First-principles data

CaNiGa2 intermetallic in Cmcm, #63
functional: PBE
density: 5.37 g/cm³
energy above competing phases: -7 meV/atom
cohesive energy: 3.48 eV/atom
states at Fermi level: 0.49 per eV per atom

copper cadmium oxide Cu2CdO3 in Pmmn, #59
functional: r2SCAN
energy of formation: -0.89 eV per atom

Fe2P2O7 in P-1
functional: r2SCAN+U
largest atomic moment: 3.42 μB
magnetisation: 0.00 T
lead of parallel spins over the best other order: -3 meV per magnetic atom

TiNiPt2 intermetallic in P4/mmm, #123, element: Ni
functional: r2SCAN, with a core hole
mean Ni 2p3/2 binding energy with a core hole: 852.47 eV
range of the Ni 2p3/2 binding energies over the sites: 0.00 eV

RuPd intermetallic in P4/mmm, #123
functional: rSCAN
computed band gap: 0.00 eV

Sb2O2BrCl in P-1
functional: r2SCAN
energy of formation: -1.19 eV per atom

BYNO (Ba2YNbO6) in Fm-3m, #225
functional: PBE
mean electronic relative permittivity: 4.806
long-wavelength refractive index (mean over directions): 2.192
birefringence (extraordinary less ordinary index): 0.000

calcium tungstate (CaWO4) in P2/c, #13
functional: r2SCAN
shear modulus: 36 GPa
Young's modulus: 94 GPa
observed: CaWO4 (I41/a): Young's modulus = 96 GPa; CaWO4 (tetragonal, I41/a): shear modulus = 37.18 GPa (295 K, Hill average of single-crystal elastic constants)

Mg2PbBi2 intermetallic in P-3m1, #164
functional: r2SCAN+rVV10
density: 7.28 g/cm³
energy above competing phases: -9 meV/atom
cohesive energy: 2.58 eV/atom

sodium thallium lutetium oxide Na2TlLuO4 in P2/m, #10
functional: r2SCAN
net moment: 0.00 μB per atom

hcp potassium in P63/mmc, #194
functional: PBE
remark: doubtful: it includes the strain energy of another functional's geometry
energy relative to the bcc structure: -4.97 meV/atom

magnesium iodate (Mg(IO3)2) in P3, #143
functional: r2SCAN+rVV10
volume: 13.9 Å³ per atom

cesium silver lutetium iodide Cs2AgLuI6 in Fm-3m, #225
functional: r2SCAN+rVV10
net moment: 0.00 μB per atom

copper titanium chloride Cu2TiCl6 in P-3, #147
functional: r2SCAN
density: 3.15 g/cm³
cohesive energy: 3.52 eV/atom

silver hexathiohypodiphosphate (Ag2PS3) in P-31m, #162
functional: r2SCANh
computed least direct gap: 1.78 eV
density: 4.79 g/cm³
energy above competing phases: 37 meV/atom

zirconium tantalum silicide ZrTa3Si2 in Pmc21, #26, +3% biaxial strain in the (001) plane
functional: PBEsol
density of states within about 0.4 eV of the Fermi level: 0.608 states/eV per atom
energy relative to the unstrained cell: 30.66 meV/atom
mean in-plane stress, positive in tension: 9.276 GPa

LiPt2Sn intermetallic in Fm-3m, #225
functional: PBE
energy of formation: -0.58 eV per atom

aluminum hafnium carbide AlHfC2 in P-6m2, #187
functional: PET-OMat-S (machine-learned potential)
lowest optical phonon at the zone centre (negative if imaginary): 222.3 cm⁻¹

Zr2Tc intermetallic in I4/mmm, #139
functional: r2SCAN
bulk modulus: 124 GPa

sodium tungsten technetium oxide Na2WTcO6 in R3, #146
functional: r2SCAN
density: 5.61 g/cm³
energy above competing phases: 73 meV/atom
cohesive energy: 5.41 eV/atom

LiCrP2Se6 in C2, #5
functional: r2SCAN+rVV10
energy of formation: -0.57 eV per atom

PBr4Cl5 in P1, #1
functional: r2SCAN+rVV10
net moment: 0.00 μB per atom

RbIn(SeO3)2 in P-3m1, #164
functional: HSE06
computed least direct gap: 4.96 eV
density: 3.70 g/cm³
energy above competing phases: 134 meV/atom

silver cadmium antimonide Ag10CdSb in C2/m, #12
functional: r2SCAN
energy of formation: 0.01 eV per atom